Calculated properties

Crystal, Symmetry, Functional, Result
Rb4AgCu3F12, No. 139, r²SCAN+U, unit cell volume (40 atoms) 583.6 Å³
Ca2Sb2S5, No. 14, r²SCAN+rVV10, conventional cell volume (Z = 4) 904.0 Å³
Sc2HfRu3Si3, No. 38, PET-MAD-S 1.6 (machine-learned potential), unit cell volume 277.5 Å³; number of atoms in the cell 18
Hf4Nb3Pt, Im-3m, DFT (r2SCAN), unit cell volume 306.6 Å³; number of formula units Z 2
TiCu2, P6/mmm, EAM (force field), conventional cell volume (3 atoms) 42.07 Å³; volume per atom 14.02 Å³
Sr5Ga6O14, No. 14, DFT (r2SCAN), conventional cell volume (Z = 2) 727.0 Å³
Ba2CdTe3, Pnma, r²SCAN+rVV10, unit cell volume 897.1 Å³; number of atoms in the cell 24
WAl, No. 63, PET-OMat-S (machine-learned potential), cell volume V (8 atoms) 123.3 Å³; volume per atom 15.41 Å³
SiO2, No. 122, DFT (r2SCAN), volume of the conventional unit cell (36 atoms) 610.2 Å³
Mn7F16, No. 2, r²SCAN+U, unit cell volume 306.4 Å³; number of formula units Z 1
NbWMoSe6, No. 8, r²SCAN+D3(BJ), conventional cell volume 374.9 Å³; number of atoms in the cell 18; volume per atom 20.83 Å³
Li2FeSiO4, No. 31, r²SCAN+U, unit cell volume (Z = 2) 164.2 Å³